Crystal & Space group & System & Theory & Calculated band gap [eV] \\
\hline
Y3Ga3Al2O12 & Ia-3d & - & HSE06 & 5.74 \\
PbGe$_{2}$Te$_{3}$ & Cm, no. 8 & +2% biaxial strain in the (001) plane & HSE06 & 0.78 \\
GdOF & P4/nmm & - & HSE06 & 6.42 \\
ZnC2O4N4H6 & Pc & - & HSE06 & 6.91 \\